Computed values

- wurtzite boron monophosphide [P6₃mc]: r²SCAN K/G 0.97, longitudinal sound velocity vL 11.6 km s⁻¹, transverse acoustic velocity 7.66 km s⁻¹, average sound velocity 8.39 km s⁻¹, θD 1101 K, minimum phonon thermal conductivity 2.9 W/(m·K) [measured: BP (F-43m): Debye temperature 985 K]
- cubic YMg₂Zn intermetallic [F4̄3m]: r²SCAN (remark: metallic, and in good metals electrons carry most of the heat) K/G 1.57, longitudinal sound velocity vL 4.96 km s⁻¹, transverse acoustic velocity 2.91 km s⁻¹, average sound velocity 3.23 km s⁻¹, θD 345 K, minimum phonon thermal conductivity 0.77 W/(m·K)
- SrP7 [P21/c]: r²SCAN K/G 1.59, longitudinal sound velocity vL 5.21 km s⁻¹, transverse acoustic velocity 3.05 km s⁻¹, average sound velocity 3.38 km s⁻¹, θD 359 K, minimum phonon thermal conductivity 0.80 W/(m·K)
- monoclinic TaOI₂ [C2/m]: r2SCAN+rVV10 K/G 1.50, longitudinal sound velocity vL 3.45 km s⁻¹, transverse acoustic velocity 2.05 km s⁻¹, average sound velocity 2.27 km s⁻¹, θD 226 K, minimum phonon thermal conductivity 0.47 W/(m·K)
- triclinic Ag₃C₂O₆ [P1̄]: r2SCAN+rVV10 K/G 3.39, longitudinal sound velocity vL 3.43 km s⁻¹, transverse acoustic velocity 1.58 km s⁻¹, average sound velocity 1.78 km s⁻¹, θD 228 K, minimum phonon thermal conductivity 0.68 W/(m·K)
- monoclinic GaY₄Te₂Se [P2/m]: r2SCAN+rVV10 (remark: metallic, and in good metals electrons carry most of the heat) K/G 1.65, longitudinal sound velocity vL 4.53 km s⁻¹, transverse acoustic velocity 2.62 km s⁻¹, average sound velocity 2.91 km s⁻¹, θD 289 K, minimum phonon thermal conductivity 0.60 W/(m·K)
- monoclinic Cu₈Zn₂Al intermetallic [C2/m]: r²SCAN (remark: metallic, and in good metals electrons carry most of the heat) K/G 3.03, longitudinal sound velocity vL 5.04 km s⁻¹, transverse acoustic velocity 2.41 km s⁻¹, average sound velocity 2.71 km s⁻¹, θD 352 K, minimum phonon thermal conductivity 1.0 W/(m·K)
- AlPSeS3 [P1]: r²SCAN K/G 1.49, longitudinal sound velocity vL 4.23 km s⁻¹, transverse acoustic velocity 2.52 km s⁻¹, average sound velocity 2.79 km s⁻¹, θD 289 K, minimum phonon thermal conductivity 0.62 W/(m·K)
- YMg2Cu4 [I4/mmm]: r²SCAN (remark: metallic, and in good metals electrons carry most of the heat) K/G 3.05, longitudinal sound velocity vL 4.57 km s⁻¹, transverse acoustic velocity 2.18 km s⁻¹, average sound velocity 2.45 km s⁻¹, θD 288 K, minimum phonon thermal conductivity 0.77 W/(m·K)
- trigonal CaScPd₂Ga₂ intermetallic [P3̄m1]: r²SCAN (remark: metallic, and in good metals electrons carry most of the heat) K/G 2.71, longitudinal sound velocity vL 4.30 km s⁻¹, transverse acoustic velocity 2.14 km s⁻¹, average sound velocity 2.40 km s⁻¹, θD 266 K, minimum phonon thermal conductivity 0.66 W/(m·K)
- SrYCuTe2Se [Cmcm]: r2SCAN+rVV10 K/G 1.67, longitudinal sound velocity vL 3.93 km s⁻¹, transverse acoustic velocity 2.27 km s⁻¹, average sound velocity 2.52 km s⁻¹, θD 249 K, minimum phonon thermal conductivity 0.52 W/(m·K)
- tetragonal Sr₂MgIr₃Sn₄ intermetallic [P4̄m2]: r²SCAN (remark: metallic, and in good metals electrons carry most of the heat) K/G 3.95, longitudinal sound velocity vL 3.74 km s⁻¹, transverse acoustic velocity 1.63 km s⁻¹, average sound velocity 1.84 km s⁻¹, θD 192 K, minimum phonon thermal conductivity 0.48 W/(m·K)
- PtSc6Se5 [C2/m]: r²SCAN (remark: metallic, and in good metals electrons carry most of the heat) K/G 1.42, longitudinal sound velocity vL 4.89 km s⁻¹, transverse acoustic velocity 2.95 km s⁻¹, average sound velocity 3.26 km s⁻¹, θD 353 K, minimum phonon thermal conductivity 0.79 W/(m·K)
- orthorhombic TaAl₂ intermetallic [Pnma]: r²SCAN (remark: metallic, and in good metals electrons carry most of the heat) K/G 1.56, longitudinal sound velocity vL 5.85 km s⁻¹, transverse acoustic velocity 3.44 km s⁻¹, average sound velocity 3.82 km s⁻¹, θD 451 K, minimum phonon thermal conductivity 1.1 W/(m·K)
- rhombohedral yttrium titanium germanide YTi₆Ge₄ [R3̄m]: r²SCAN (remark: metallic, and in good metals electrons carry most of the heat) K/G 1.75, longitudinal sound velocity vL 5.94 km s⁻¹, transverse acoustic velocity 3.38 km s⁻¹, average sound velocity 3.76 km s⁻¹, θD 431 K, minimum phonon thermal conductivity 1.1 W/(m·K)
- spinel MgSc2Se4 [Fd-3m]: r²SCAN K/G 2.67, longitudinal sound velocity vL 4.80 km s⁻¹, transverse acoustic velocity 2.40 km s⁻¹, average sound velocity 2.69 km s⁻¹, θD 274 K, minimum phonon thermal conductivity 0.63 W/(m·K)
- U2O(PO4)2 [Cmce]: r2SCAN+U K/G 3.65, longitudinal sound velocity vL 5.74 km s⁻¹, transverse acoustic velocity 2.57 km s⁻¹, average sound velocity 2.90 km s⁻¹, θD 344 K, minimum phonon thermal conductivity 0.96 W/(m·K)
- hexagonal ordered Mn₂In₀.₅Ga₀.₅C [P6̄m2]: r²SCAN (remark: metallic, and in good metals electrons carry most of the heat) K/G 1.67, longitudinal sound velocity vL 6.00 km s⁻¹, transverse acoustic velocity 3.46 km s⁻¹, average sound velocity 3.84 km s⁻¹, θD 498 K, minimum phonon thermal conductivity 1.4 W/(m·K)
- rhombohedral copper aluminum fluoride CuAlF₆ [R3̄]: r²SCAN K/G 0.95, longitudinal sound velocity vL 5.81 km s⁻¹, transverse acoustic velocity 3.84 km s⁻¹, average sound velocity 4.21 km s⁻¹, θD 570 K, minimum phonon thermal conductivity 1.6 W/(m·K)
- hexagonal Ir₃Ti₃Ge₂Si [P6̄2m]: r²SCAN (remark: metallic, and in good metals electrons carry most of the heat) K/G 2.13, longitudinal sound velocity vL 5.68 km s⁻¹, transverse acoustic velocity 3.05 km s⁻¹, average sound velocity 3.41 km s⁻¹, θD 413 K, minimum phonon thermal conductivity 1.1 W/(m·K)
- orthorhombic hafnium niobium germanide HfNb₂Ge [Cmcm]: r²SCAN (remark: metallic, and in good metals electrons carry most of the heat) K/G 2.53, longitudinal sound velocity vL 4.98 km s⁻¹, transverse acoustic velocity 2.53 km s⁻¹, average sound velocity 2.84 km s⁻¹, θD 321 K, minimum phonon thermal conductivity 0.81 W/(m·K)
- hexagonal Y₃Mg₃Rh₂Ag intermetallic [P6̄2m]: r²SCAN (remark: metallic, and in good metals electrons carry most of the heat) K/G 2.92, longitudinal sound velocity vL 4.47 km s⁻¹, transverse acoustic velocity 2.17 km s⁻¹, average sound velocity 2.44 km s⁻¹, θD 261 K, minimum phonon thermal conductivity 0.64 W/(m·K)
- monoclinic sodium praseodymium osmium oxide NaPr₂OsO₆ [P2₁/c]: r²SCAN K/G 2.10, longitudinal sound velocity vL 5.21 km s⁻¹, transverse acoustic velocity 2.81 km s⁻¹, average sound velocity 3.14 km s⁻¹, θD 395 K, minimum phonon thermal conductivity 1.1 W/(m·K)
- Hf2Ni4AlSi3 [P-4m2]: r²SCAN (remark: metallic, and in good metals electrons carry most of the heat) K/G 2.86, longitudinal sound velocity vL 5.59 km s⁻¹, transverse acoustic velocity 2.73 km s⁻¹, average sound velocity 3.07 km s⁻¹, θD 383 K, minimum phonon thermal conductivity 1.1 W/(m·K)
- cubic HfBe₁₃ intermetallic [Fm3̄c]: r²SCAN (remark: metallic, and in good metals electrons carry most of the heat) K/G 0.92, longitudinal sound velocity vL 8.89 km s⁻¹, transverse acoustic velocity 5.91 km s⁻¹, average sound velocity 6.47 km s⁻¹, θD 933 K, minimum phonon thermal conductivity 2.7 W/(m·K)
- CaBiO3 [C2/c]: r²SCAN K/G 2.46, longitudinal sound velocity vL 5.24 km s⁻¹, transverse acoustic velocity 2.69 km s⁻¹, average sound velocity 3.02 km s⁻¹, θD 368 K, minimum phonon thermal conductivity 0.99 W/(m·K)
- rhombohedral BaNb₂O₁₁P₂ [R3̄m]: r²SCAN K/G 1.63, longitudinal sound velocity vL 6.29 km s⁻¹, transverse acoustic velocity 3.65 km s⁻¹, average sound velocity 4.05 km s⁻¹, θD 492 K, minimum phonon thermal conductivity 1.3 W/(m·K)
- tetragonal NbO₅As [P4/n]: r²SCAN K/G 1.09, longitudinal sound velocity vL 5.29 km s⁻¹, transverse acoustic velocity 3.40 km s⁻¹, average sound velocity 3.73 km s⁻¹, θD 478 K, minimum phonon thermal conductivity 1.2 W/(m·K)
- orthorhombic indium chromium zirconium sulfide InCrZrS₃ [Cmcm]: r²SCAN (remark: metallic, and in good metals electrons carry most of the heat) K/G 1.61, longitudinal sound velocity vL 4.11 km s⁻¹, transverse acoustic velocity 2.40 km s⁻¹, average sound velocity 2.66 km s⁻¹, θD 286 K, minimum phonon thermal conductivity 0.65 W/(m·K)
- tetragonal Mg₂InSn₂ intermetallic [P4/mbm]: r²SCAN (remark: metallic, and in good metals electrons carry most of the heat) K/G 4.34, longitudinal sound velocity vL 3.36 km s⁻¹, transverse acoustic velocity 1.41 km s⁻¹, average sound velocity 1.60 km s⁻¹, θD 163 K, minimum phonon thermal conductivity 0.40 W/(m·K)
- hexagonal BaIrAl₉ intermetallic [P6₃/mmc]: r²SCAN (remark: metallic, and in good metals electrons carry most of the heat) K/G 2.02, longitudinal sound velocity vL 5.39 km s⁻¹, transverse acoustic velocity 2.94 km s⁻¹, average sound velocity 3.28 km s⁻¹, θD 366 K, minimum phonon thermal conductivity 0.88 W/(m·K)
- orthorhombic zirconium selenide ZrSe₅ [Cmcm]: r2SCAN+rVV10 K/G 2.15, longitudinal sound velocity vL 3.09 km s⁻¹, transverse acoustic velocity 1.65 km s⁻¹, average sound velocity 1.85 km s⁻¹, θD 185 K, minimum phonon thermal conductivity 0.40 W/(m·K)